delta-YH2 [Fm-3m]
functional: r2SCAN+rVV10
formation energy: -0.82 eV/atom
measured: formation enthalpy = -226 kJ/mol (from hydrogen-saturated metal and H2 gas, van't Hoff plot)

SeCl4 [C2/c]
functional: SCAN
formation energy: -0.49 eV/atom
measured: formation enthalpy = -46.1 kcal/mol, or -0.4 eV/atom (298 K)

LiGaAl3As3Se2 [Imm2]
functional: DFT (r2SCAN)
formation energy: -0.83 eV/atom

HfTi2Mo3C6 [P6322]
functional: DFT (r2SCAN)
formation energy: -0.62 eV/atom

Al2ZnS4 [Fd-3m]
functional: DFT (r2SCAN)
formation energy: -1.20 eV/atom

Ni6CrMg [P4/mmm]
functional: DFT (r2SCAN)
formation energy: -0.01 eV/atom

MgBe4C2HF [P63mc]
functional: DFT (r2SCAN)
formation energy: -0.61 eV/atom

SnMn2ZnO6 [R3]
functional: mBEEF
remark: doubtful: it includes the strain energy of another functional's geometry
formation energy: -1.86 eV/atom